Simulation summary

Task: estimate the r2SCAN result for the (10-11) surface of Ca4Ag3Sn [R-3m] (ending in Ca over Ag, Ca and Sn).
Answer: work function Φ 2.67 eV

Task: estimate the r2SCAN result for NbNiAuAl [P4mm].
Answer: Ni quadrupolar coupling magnitude 3.07 MHz, highest-frequency Ni NQR line 1.54 MHz, aluminum electric field gradient (Vzz) 0.33 ×10²¹ V/m², asymmetry parameter η of the Al EFG tensor 0.00, Al quadrupolar coupling magnitude 1.18 MHz and highest-frequency Al NQR line 0.355 MHz

Task: estimate the LDA result for WNbSeTe₃ [P3m1] (under +1.5% shear between [11̄00] and [112̄0]).
Answer: density of electronic states g(E) within roughly 0.4 eV on either side of the Fermi level 0.494 states/eV per atom

Q: What does r2SCAN give for Nb₄WCr [P4/mmm]?
A: The lowest q = 0 optical phonon frequency ν_opt (minus sign if imaginary) is 37.52 1/cm.

Task: estimate the PBEsol result for Pd₇PbAs₂ [I4/mmm].
Answer: atomic volume 16.4 Å^3/atom

Q: What does r2SCAN give for NbFePt₁₄ [P4/mmm]?
A: The distance between the nearest iron and platinum atoms is 2.74 angstrom, the shortest Pt–Pt distance is 2.74 angstrom and the distance between the nearest niobium and platinum atoms is 2.75 angstrom.

Q: What does r2SCAN give for amorphous (Al₂O₃)₀.₇₀₁(P₂O₅)₀.₁₆₈(GeO₂)₀.₁₃₁ (remark: a learned potential made the glass)?
A: The static k value is 7.262.

Task: estimate the r²SCAN+rVV10 result for Ba3PtAs4 [Immm].
Answer: solar absorptance of an opaque sample 66 %, visible transmittance T_vis at a film thickness of 10 nm 40 %, hyperbolic bandwidth 0.00 eV and average imaginary part of the interband relative permittivity (800–2500 nm) 5.5

Task: estimate the r²SCAN with HSE06 band edges result for Fe on Ga's site in Ga2SbP [I-42d].
Answer: no. of unpaired electrons for defect charge 0 5, no. of unpaired electrons for defect charge -1 4 and no. of unpaired electrons for defect charge -2 3

Q: What does r2SCAN give for CdZn₄S₃Se₂ [R3m]?
A: The D_calc is 4.751 g/cm3, the mean NN distance is 2.390 angstrom, the lattice parameter a is 3.949 angstrom, the unit-cell edge length c is 48.76 angstrom and the ⟨d⟩ from the Cd site to its 4 NNs is 2.506 angstrom.

Q: What does r2SCAN give for Ti₃TaNb₄ [Immm]?
A: The maximum ρλ over the transport axes is 11.2 ×10⁻¹⁶ Ω m² and the current spin polarisation P is 19 %.

Q: What does r2SCAN give for BaNi₂As₄ [Immm]?
A: The plasma energy ħω_p is 2.94 eV, the Fermi velocity vF (rms) is 5.10 ×10⁵ m/s, the ρλ is 30.1 ×10⁻¹⁶ Ω m², the plasma frequency along the direction where it is lowest is 2.38 eV, the maximum Drude plasma frequency is 3.66 eV and the product of resistivity and electron mean free path along the most favourable axis is 19.7 ×10⁻¹⁶ Ω m².

Task: estimate the r2SCAN result for Pd2GaAl4 [R-3m].
Answer: hyperbolic bandwidth 0.00 eV and average imaginary part of the interband relative permittivity (800–2500 nm) 34

Task: estimate the DD-RSH-CAM result for Si on Al's site in SrAl2S4 [Fddd] (site 32h at 0.12 0.26 0.75) (remark: further charges may be stable).
Answer: E(+/-) - E_VBM 4.12 eV, E_CBM - E(+/-) 1.60 eV, E(-/3-) - E_VBM 5.32 eV and E_CBM - E(-/3-) 0.40 eV

Q: What does r2SCAN give for Sc₂Ti₂SbAs [I4mm]?
A: The electronic density of states N(EF) with SO coupling is 0.56 per eV per atom.

Task: estimate the HSE06+D3(BJ) result for Sn₃S₂Se₄ [P3m1] (+0.5% uniaxial strain parallel to [0001]).
Answer: lowest q = 0 optical phonon frequency ν_opt (minus sign if imaginary) 24.12 1/cm

Q: What does the RPA on formation and cohesion (on r²SCAN's orbitals) give for B2 ScCu [Pm3̄m]?
A: The RPA energy of formation ΔEf is -0.27 eV per atom and the RPA atomization energy per atom is 3.87 eV per atom.

Task: estimate the r2SCAN result for SmMnSbO [P4/nmm] (remark: without scattering by spins).
Answer: phononic thermal conductivity κph parallel to the crystallographic a axis at 300 K from the BTE at the r2SCAN level 7.33 W/m·K, b-axis lattice thermal conductivity at 300 K from the Boltzmann transport equation with r2SCAN 7.33 W/m·K, c-axis lattice thermal conductivity at 300 K from the Boltzmann transport equation with r2SCAN 2.90 W/m·K, lattice contribution to the thermal conductivity at 300 K (directional average, single isotope per element, r2SCAN + BTE) 5.93 W/m·K and lattice thermal conductivity along the most conductive direction at 300 K (BTE, r2SCAN) 7.33 W/m·K

Q: What does an independent-particle absorption spectrum (r²SCAN, shifted to HSE06's gap) give for chalcopyrite LiInTe₂?
A: The photovoltaic efficiency limit for an absorber thickness of 50 nm is 8.2 % and the computed energy of the absorption threshold above the fundamental gap is 0.07 eV.

Q: What does r²SCAN+rVV10 give for C₁₁H₁₀O₅ [P2₁]?
A: The electron effective mass mn* (density of states) is 11 m0, the effective density of states for electrons at T = 300 K is 9.7e+20 cm⁻³, the energy distance from the lowest conduction band to the next is 0.00 eV, the hole effective mass mh* is 5.5 m0, the hole DOS mass mdh is 7.6 m0 and the effective density of states in the valence band at 300 K is 5.2e+20 cm⁻³.

Q: What does r²SCAN+rVV10 with HSE06 band edges give for Li on Sr's site in Sr3AlSb3 [Cmce] (site 8f at 0 0.19 0.15, in the growth that favours it most)?
A: The defect formation energy at the valence band maximum (q = 0) is 1.29 eV and the defect formation energy at the valence band maximum (q = -1) is 1.32 eV.

Task: estimate the CHGNet 0.3.0 (machine-learned potential) result for Sn₅GeSi₃C₃ [Cm].
Answer: lowest q = 0 optical phonon frequency ν_opt (minus sign if imaginary) 37.29 1/cm

Task: estimate the r²SCAN+rVV10 result for CsCd₄As₃ [R3̄m].
Answer: CIE 1976 lightness 64, CIELAB a* (+ red, − green) 5, b* -10 and CIE 1976 a,b chroma 11

Task: estimate the TM result for RuC₂ [Pmmn] (remark: doubtful: it relaxed to a cell whose proportions differ from the given one's by over 8%).
Answer: formation energy from the elements 0.52 eV per atom